Calculated properties

formula	space group	method	volume of the unit cell (hexagonal axes, 21 atoms) [Å³]
AlScMgO$_{4}$	R3m, no. 160	SevenNet-l3i5 (machine-learned potential)	232.1